1. Zn3N2 (#194): DFT-HSE06 net magnetic moment μ 0.0 Bohr magnetons per atom
2. Ba4Rh2Ag5 (#10): DFT-r2SCAN average Bader volume of Ba 27.8 Å^3, average Bader volume of Rh 25.8 Å^3, average Bader volume of Ag 28.8 Å^3
3. AsP3 (Pm): DFT-HSE06 calculated band gap 0.6 eV
4. In8Al8SbAs15 (#17): r²SCAN+rVV10 net magnetic moment μ 0.0 Bohr magnetons per atom
5. CsBaUO4 (#107): DFT-HSE06 calculated band gap 3.6 eV
6. C15H9ClN4O (#2): r²SCAN+rVV10 volume per atom 11 A^3/atom
7. HfO2 (101) [P4_2/nmc] contacted by Nb2GaC (0001) [P6_3/mmc]: r²SCAN+rVV10 with HSE06 band edges (remark: this method failed a lab check: a barrier's change between two metals on one substrate) n-type SBH 2.10 eV, p-type SBH 4.21 eV
8. Tm4O4(BO3)Cl (#14), oxygen monovacancy, crystallographic site 4e at (0.08, 0.62, 0.59), synthesis conditions most favoring the defect: r²SCAN with HSE06 band edges (remark: further charges may be stable) formation energy (charge +2, Fermi level at VBM) -5.94 eV, formation energy (charge +1, Fermi level at VBM) -1.96 eV, formation energy (charge 0, Fermi level at VBM) 2.59 eV, formation energy (charge -1, Fermi level at VBM) 8.35 eV